Computed values

compound & space group & method & remark & result \\
\hline
In1 S3 Sc6 Tl2 & C2/m, no. 12 & r2SCAN & - & conventional cell volume 503.3 Å³; number of formula units Z 2 \\
Au1 Cd1 Sb1 & F$\bar{4}$3m, no. 216 & PBEsol & - & conventional cell volume 280.9 Å³; number of formula units Z 4 \\
LiBiTe2 & Fdd2 & r2SCAN & - & conventional cell volume (Z = 8) 985.3 Å³ \\
NbCu & P63/mmc & PW91 & - & conventional cell volume (4 atoms) 66.53 Å³ \\
Sc3 Sn1 & P6$_{3}$/mmc, no. 194 & PBEsol & - & conventional cell volume (Z = 2) 176.0 Å³ \\
Ge3 Si1 & P6$_{3}$mc, no. 186 & PET-OMAD-S (machine-learned potential) & - & conventional cell volume 175.7 Å³; number of formula units Z 2; volume per atom 21.96 Å³ \\
MgO & Fm-3m & AM05 & - & conventional cell volume 76.64 Å³; number of atoms in the cell 8 \\
Co4 Ga1 Mn3 & Cmmm, no. 65 & r2SCAN & - & conventional cell volume 184.7 Å³; number of atoms in the cell 16 \\
AlB2 & P6/mmm & PBEsol & - & conventional cell volume 25.40 Å³; number of formula units Z 1 \\
Cl4 Li3 Na1 & Pm$\bar{3}$m, no. 221 & PBE & - & conventional cell volume 151.3 Å³; number of formula units Z 1 \\
Fe1 W3 & Fm$\bar{3}$m, no. 225 & SevenNet-l3i5 (machine-learned potential) & not the ground state & conventional cell volume 244.4 Å³; number of atoms in the cell 16; volume per atom 15.28 Å³ \\
Ca15 Fe1 S16 & I4/mmm, no. 139 & r2SCAN & - & conventional cell volume 1450 Å³; number of atoms in the cell 64; volume per atom 22.66 Å³ \\
As1 In3 P2 & P3m1, no. 156 & r2SCAN & - & conventional cell volume 159.8 Å³; number of formula units Z 1 \\
Y2Ga3Al3(BO3)8 & P1 & HSE06 & - & conventional cell volume 371.2 Å³; number of formula units Z 1 \\
Pb2 Rb2 S3 & I2$_{1}$3, no. 199 & r²SCAN+rVV10 & - & conventional cell volume (28 atoms) 987.8 Å³; volume per atom 35.28 Å³ \\
ZrTiO4 & P-421m & PBEsol & - & conventional cell volume (12 atoms) 138.1 Å³ \\
Ge3 N3 Ta2 V4 & C2/c, no. 15 & r2SCAN & - & conventional cell volume 597.1 Å³; number of formula units Z 4 \\
ilmenite KSbO$_{3}$ & - & r²SCAN+rVV10 & - & conventional cell volume (hexagonal axes, Z = 6) 455.1 Å³; volume per atom 15.17 Å³ \\
ω-Nb & - & vdW-DF-cx & - & conventional cell volume (3 atoms) 53.93 Å³ \\
C1 Nb2 Si1 & Pmn2$_{1}$, no. 31 & LDA & - & conventional cell volume 110.9 Å³; number of formula units Z 2 \\
Co1 Cu1 Fe2 & I4/mmm, no. 139 & PBEsol & - & conventional cell volume (32 atoms) 353.3 Å³ \\
Al2 As1 Ga1 In1 Sb3 & Pm, no. 6 & TM & - & conventional cell volume 227.3 Å³; number of formula units Z 1; volume per atom 28.41 Å³ \\
Mg5 S4 Se1 & R$\bar{3}$m, no. 166 & r2SCAN & - & conventional cell volume (hexagonal axes) 545.1 Å³; number of atoms in the cell 30 \\
C$_{8}$H$_{4}$Br$_{2}$O$_{2}$ & C2/c, no. 15 & LDA & - & conventional cell volume (64 atoms) 738.5 Å³; volume per atom 11.54 Å³ \\
avogadrite (KBF4) & Pnma & r²SCAN+rVV10 & - & conventional cell volume 310.2 Å³; number of atoms in the cell 24 \\
As1 B3 Ga1 N3 & Cm, no. 8 & PBE+D3(BJ) & - & conventional cell volume 192.1 Å³; number of formula units Z 2 \\
Au1 O2 Sb1 & R$\bar{3}$m, no. 166 & HSE06 & - & conventional cell volume (hexagonal axes, 12 atoms) 206.3 Å³ \\
theta-TaN & P-6m2 & PBE & - & conventional cell volume 21.84 Å³; number of formula units Z 1 \\
C2 K1 O2 Rb1 & Cmcm, no. 63 & CHGNet 0.3.0 (machine-learned potential) & - & conventional cell volume 427.2 Å³; number of atoms in the cell 24 \\
LaCo2In9 & P6/mmm & r2SCAN & - & conventional cell volume (12 atoms) 272.4 Å³ \\
ice VIII (H$_{2}$O) & I4$_{1}$/amd, no. 141 & r²SCAN0 & - & conventional cell volume (24 atoms) 151.7 Å³ \\
Co1 Rh5 Sn4 Zr4 & Pm, no. 6 & PBEsol & - & conventional cell volume (Z = 1) 251.6 Å³ \\